Simulation summary

compound & space group & theory & result \\
\hline
La2MgAlN & P4/mmm & r2SCAN meta-GGA & Fermi-level DOS projected onto La 5d orbitals (per eV per La atom) 0.34; Fermi-level DOS projected onto La 4f orbitals (per eV per La atom) 0.044; Fermi-level DOS projected onto Al 3p orbitals (per eV per Al atom) 0.33; Fermi-level DOS projected onto N 2p orbitals (per eV per N atom) 0.034 \\
CaHfZnSb3 & P21/m & r2SCAN+rVV10 & Fermi-level DOS projected onto Ca 3d orbitals (per eV per Ca atom) 0.13; Fermi-level DOS projected onto Hf 5d orbitals (per eV per Hf atom) 0.29; Fermi-level DOS projected onto Zn 3d orbitals (per eV per Zn atom) 0.006; Fermi-level DOS projected onto Sb 5s orbitals (per eV per Sb atom) 0.014; Fermi-level DOS projected onto Sb 5p orbitals (per eV per Sb atom) 0.31 \\
TiPd8In2 & C2/m & r2SCAN meta-GGA & Fermi-level DOS projected onto Ti 3d orbitals (per eV per Ti atom) 1.28; Fermi-level DOS projected onto Pd 4d orbitals (per eV per Pd atom) 0.28; Fermi-level DOS projected onto In 5s orbitals (per eV per In atom) 0.10; Fermi-level DOS projected onto In 5p orbitals (per eV per In atom) 0.36 \\
Ca3Rh2 & R-3 & r2SCAN meta-GGA & Fermi-level DOS projected onto Ca 3d orbitals (per eV per Ca atom) 0.24; Fermi-level DOS projected onto Rh 4d orbitals (per eV per Rh atom) 0.51 \\